Within r2SCAN+rVV10, TlZrTe2 (space group R3m) is found to have a total magnetic moment of 0.00 μB/formula unit.

tetragonal Fe5Pt4Mn (space group #83) was studied in LDA (remark: another spin order may be lower), where its magnetic moment equals 17.78 μB/formula unit.

Within r2SCAN+rVV10, monoclinic Sb3S4 (space group #12) is found to have a total spin moment of 0.00 μB per formula unit.

tetragonal Pt3CaB (space group #99) was studied in GGA-PBE, where its net moment per formula unit equals 0.00 μB.

monoclinic Au4Mo (space group #12) was studied in GGA-PBEsol, where its total magnetic moment equals 0.00 μB per formula unit.

Within r²SCAN, monoclinic SnBeCs2Te4 (space group #15) is found to have a total magnetic moment of 0.00 μB per formula unit.

Within r²SCAN, Na2SnSeS2 (space group Cc) is found to have a magnetic moment of 0.00 μB/formula unit.

Within r²SCAN, triclinic B4H4S6 (space group #1) is found to have a net magnetic moment per f.u. of 0.00 μB.

monoclinic BiK5O5 (space group #12) was studied in r²SCAN, where its net magnetic moment equals 0.00 μB per formula unit.

Within HSE06, triclinic CoZnMg2F8 (space group #2) (remark: another spin order may be lower) is found to have a total spin moment per formula unit of 3.0 μB.

rhombohedral SnSi4 (space group #166) was studied in r²SCAN, where its total magnetic moment per formula unit equals 0.00 μB.

trigonal In2PdGeTe5 (space group #157) was studied in r2SCAN+rVV10, where its net magnetic moment per f.u. equals 0.00 μB.

Within HSE06, rhombohedral In2AgNi2Co3 (space group #160) (remark: another spin order may be lower) is found to have a net magnetic moment of 7.44 μB per formula unit.

Within r²SCAN, monoclinic Ir4Fe3 (space group #12) is found to have a total spin moment of 2.40 μB per formula unit.

Within PBE0, monoclinic HfO2 (space group #14) is found to have a total magnetic moment of 0.00 μB/formula unit.

Within WC, L12 Ni3Pt (space group #221) is found to have a net magnetic moment of 2.42 μB per formula unit.

Ti4Mo13Re3S32 (space group R3m) was studied in r²SCAN, where its magnetic moment per formula unit equals 3.00 μB.

orthorhombic Hf2TiWCrN5 (space group #44) was studied in v2-sregTM (remark: another spin order may be lower), where its net moment per formula unit equals 1.77 μB.

orthorhombic NbTiLuO6 (space group #44) was studied in HSE06, where its magnetic moment equals 0.00 μB/formula unit.

rhombohedral HfMnBi2O6 (space group #146) was studied in r2SCAN+U, where its total magnetic moment equals 0.00 μB per formula unit.

Within GGA-PBE, cubic SnCu2Mg (space group #225) is found to have a total magnetic moment of 0.00 μB per formula unit.

Within r2SCAN+U, monoclinic TaTiCa2O6 (space group #11) is found to have a net moment of 0.00 μB/formula unit.

Within r2SCAN+U, rhombohedral TiIn3Mn3SbO12 (space group #146) is found to have a total magnetic moment of 0.00 μB/formula unit.

Within r2SCAN+U, monoclinic Co3NiPbO8 (space group #12) is found to have a total magnetic moment of 0.00 μB per formula unit.

orthorhombic Ga4NiMn3Lu2 (space group #21) was studied in v2-sregTM (remark: not the ground state), where its magnetic moment equals 7.66 μB/formula unit.

Within GGA-PBEsol, cubic AlFe (space group #221) (remark: other calculations of this phase find no net moment) is found to have a magnetic moment per formula unit of 0.68 μB.

tetragonal In2MgCl4 (space group #139) was studied in r2SCAN+rVV10, where its magnetic moment equals 0.00 μB/formula unit.

Within r²SCAN, Mn4FeGe (space group Cmmm) is found to have a magnetic moment of 0.00 μB per formula unit.

rhombohedral W2S5 (space group #166) was studied in r2SCAN+rVV10, where its magnetic moment equals 0.00 μB/formula unit.

blue vitriol (CuSO4·5H2O) was studied in HSE06, where its net magnetic moment equals 1.00 μB per formula unit.

Within r2SCAN+rVV10, LiAuI4 (space group C2/c) is found to have a magnetic moment of 0.00 μB/formula unit.

orthorhombic NaB2VO6 (space group #31) was studied in PBE+U, where its total magnetic moment per formula unit equals 0.00 μB.